## α-Li3AlH6
HSE06 results
theoretical minimum direct band gap: 4.92 eV